DFT results

- Pd$_{3}$Ag [Pmm2, No. 25]: PBEsol cell volume V (4 atoms) 60.28 Å³
- Ga6 Mn6 Y1 [Imm2]: r2SCAN cell volume V 409.5 Å³, number of formula units Z 2
- Hf$_{2}$Pt$_{2}$Co$_{2}$ZnGa [P-4m2, No. 115]: r2SCAN (remark: doubtful) cell volume V (Z = 1) 121.3 Å³, volume per atom 15.16 Å³
- SrMnGe [P4/nmm, No. 129]: PBEsol cell volume V 142.5 Å³, number of atoms in the cell 6
- c-hafnium(IV) oxide: PBE cell volume V (Z = 4) 132.5 Å³
- Cr1 F5 Ti1 [C2/c]: r2SCAN+U+rVV10 cell volume V (28 atoms) 359.5 Å³, volume per atom 12.84 Å³
- CsY3Te4 [R-3m]: PBE cell volume V (hexagonal axes, 24 atoms) 834.7 Å³
- CuInAl3GaS8 [R3m]: SevenNet-0 (machine-learned potential) cell volume V (hexagonal axes) 793.9 Å³, number of formula units Z 3, volume per atom 18.90 Å³
- LiMg5Co2O8 [Immm]: r2SCAN+U cell volume V 293.4 Å³, number of formula units Z 2
- GeSi2N4 [Pm]: revPBE cell volume V 161.3 Å³, number of atoms in the cell 14
- NiTi$_{3}$ [R-3m, No. 166]: PBEsol cell volume V (hexagonal axes) 179.0 Å³, number of atoms in the cell 12
- Cd$_{2}$I$_{3}$Cl [R-3m, No. 166]: PBE+D3(BJ) cell volume V (hexagonal axes) 1206 Å³, number of formula units Z 6
- NdCoSb$_{2}$ [P4/nmm, No. 129]: r2SCAN cell volume V (Z = 2) 189.4 Å³
- Lu$_{2}$C$_{2}$Te [C2/m, No. 12]: r2SCAN+rVV10 cell volume V 181.8 Å³, number of formula units Z 2
- GdAs [Fm-3m]: r2SCAN cell volume V 205.2 Å³, number of formula units Z 4, volume per atom 25.65 Å³
- BaHfPb$_{2}$O$_{6}$ [F-43m, No. 216]: GAM cell volume V 618.9 Å³, number of atoms in the cell 40, volume per atom 15.47 Å³
- L12 Ni$_{3}$Ge: rVV10 cell volume V (Z = 1) 46.65 Å³
- Li$_{2}$VAlO$_{4}$ [P2/m, No. 10]: SevenNet-0 (machine-learned potential) cell volume V 71.89 Å³, number of formula units Z 1, volume per atom 8.986 Å³
- Mg$_{3}$RhCu$_{2}$ [P4/mmm, No. 123]: optB88-vdW cell volume V 92.03 Å³, number of atoms in the cell 6
- GdPd$_{3}$ [Pm-3m, No. 221]: vdW-DF-cx cell volume V 68.04 Å³, number of atoms in the cell 4
- NbP [P-6m2]: PET-OMAD-S (machine-learned potential) cell volume V 31.07 Å³, number of atoms in the cell 2, volume per atom 15.53 Å³
- InAsS$_{4}$ [I-4, No. 82]: r2SCAN cell volume V (12 atoms) 316.0 Å³
- Cs$_{2}$Hg$_{3}$I$_{8}$ [Cm, No. 8]: SCAN cell volume V 1216 Å³, number of atoms in the cell 26, volume per atom 46.78 Å³
- orthorhombic lithium magnesium nitride: LDA cell volume V 121.2 Å³, number of atoms in the cell 12
- Al$_{3}$B$_{2}$ [P3, No. 143]: r2SCAN cell volume V 915.8 Å³, number of atoms in the cell 75, volume per atom 12.21 Å³
- cubic perovskite calcium metastannate: LDA cell volume V 63.18 Å³, number of atoms in the cell 5
- BaSrHfS$_{4}$ [P2$_{1}$/m, No. 11]: PBEsol cell volume V 389.3 Å³, number of atoms in the cell 14
- Sr$_{2}$HfPbO$_{6}$ [Amm2, No. 38]: PBEsol cell volume V (20 atoms) 289.5 Å³
- LuAuSSe [R-3m, No. 166]: PET-OMAD-S (machine-learned potential) cell volume V (hexagonal axes) 518.5 Å³, number of atoms in the cell 24, volume per atom 21.60 Å³
- RbCuZrSe$_{3}$ [Cmcm, No. 63]: r2SCAN cell volume V (24 atoms) 613.4 Å³
- Zn$_{2}$FeSi [Fm-3m, No. 225]: r2SCAN (remark: not the ground state) cell volume V 216.4 Å³, number of formula units Z 4, volume per atom 13.52 Å³
- V$_{2}$Ru [P4/mmm, No. 123]: GAM cell volume V (Z = 2) 80.60 Å³